{"formula": "Al10ZnO16", "sg": "R3m, rhombohedral", "xc": "r2SCAN", "ΔE_hull [meV per atom]": 29, "energy of cohesion [eV/atom]": 6.24, "mass per unit volume [g cm⁻³]": 3.92}
{"formula": "IrBiS", "sg": "P21/c, monoclinic", "xc": "r2SCAN", "ΔE_hull [meV per atom]": 31, "energy of cohesion [eV/atom]": 4.43, "mass per unit volume [g cm⁻³]": 11.71, "formation energy with SOC [eV/atom]": -0.274, "measured": "IrBiS (pyrite type, P213): density 12.41 g/cm³ (298 K, ordered, X-ray density)"}
{"formula": "Cu3Zn3Te2O12", "sg": "I213", "xc": "r2SCAN+U", "ΔE_hull [meV per atom]": 24, "mass per unit volume [g cm⁻³]": 6.28, "formation energy with SOC [eV/atom]": -1.236}
{"formula": "RbAgPuBr6", "sg": "P-31c", "xc": "r2SCAN+rVV10", "ΔE_hull [meV per atom]": 40, "energy of cohesion [eV/atom]": 3.26, "mass per unit volume [g cm⁻³]": 4.58, "formation energy with SOC [eV/atom]": -1.423}
{"formula": "Ta2SrFr2O7", "sg": "I4/mmm, tetragonal", "xc": "r2SCAN", "ΔE_hull [meV per atom]": 0.0, "mass per unit volume [g cm⁻³]": 8.17, "formation energy with SOC [eV/atom]": -2.920}
{"formula": "CaAtCl", "sg": "C2/m", "xc": "r2SCAN+rVV10", "ΔE_hull [meV per atom]": 24, "mass per unit volume [g cm⁻³]": 4.45, "formation energy with SOC [eV/atom]": -2.095}
{"formula": "Tl2SeCl2F4", "sg": "I4/mmm, tetragonal", "xc": "r2SCAN", "ΔE_hull [meV per atom]": 67, "energy of cohesion [eV/atom]": 2.91, "mass per unit volume [g cm⁻³]": 5.63, "formation energy with SOC [eV/atom]": -1.440}
{"formula": "Cu2LiO2", "sg": "Pnma, orthorhombic", "xc": "r2SCAN", "ΔE_hull [meV per atom]": 0.0, "energy of cohesion [eV/atom]": 4.11, "mass per unit volume [g cm⁻³]": 5.51}
{"formula": "SnInLiO4", "sg": "Imma, orthorhombic", "xc": "r2SCAN", "ΔE_hull [meV per atom]": 29, "energy of cohesion [eV/atom]": 4.57, "mass per unit volume [g cm⁻³]": 5.67, "formation energy with SOC [eV/atom]": -1.911}
{"formula": "ThK5F9", "sg": "Cmc21, orthorhombic", "xc": "r2SCAN", "ΔE_hull [meV per atom]": 3, "energy of cohesion [eV/atom]": 4.71, "mass per unit volume [g cm⁻³]": 3.76, "formation energy with SOC [eV/atom]": -3.505, "measured": "density 3.66 g/cm³ (single crystal, calculated from X-ray cell, X-ray diffraction)"}
{"formula": "CdMgSrCl6", "sg": "P-31c, trigonal", "xc": "r2SCAN+rVV10", "ΔE_hull [meV per atom]": 24, "energy of cohesion [eV/atom]": 3.61, "mass per unit volume [g cm⁻³]": 3.11}
{"formula": "ThAgTlCl6", "sg": "P-31c, trigonal", "xc": "r2SCAN+rVV10", "ΔE_hull [meV per atom]": 72, "energy of cohesion [eV/atom]": 4.00, "mass per unit volume [g cm⁻³]": 4.39, "formation energy with SOC [eV/atom]": -1.787}
{"formula": "ScAs3O9", "sg": "Cc", "xc": "r2SCAN", "ΔE_hull [meV per atom]": 20, "energy of cohesion [eV/atom]": 4.71, "mass per unit volume [g cm⁻³]": 3.58}
{"formula": "Ba2BN2Cl", "sg": "R-3m, rhombohedral", "xc": "r2SCAN", "ΔE_hull [meV per atom]": 0.0, "energy of cohesion [eV/atom]": 5.21, "mass per unit volume [g cm⁻³]": 3.96, "measured": "Ba2BN2Cl (cubic): density 4.44 g/cm³ (173 K, calculated from X-ray cell)"}
{"formula": "RbBiHgI6", "sg": "P312", "xc": "r2SCAN+rVV10", "ΔE_hull [meV per atom]": 62, "energy of cohesion [eV/atom]": 2.10, "mass per unit volume [g cm⁻³]": 5.09, "formation energy with SOC [eV/atom]": -0.627}
{"formula": "Mo13O33", "sg": "P1, triclinic", "xc": "r2SCAN+U", "ΔE_hull [meV per atom]": 45, "mass per unit volume [g cm⁻³]": 4.77}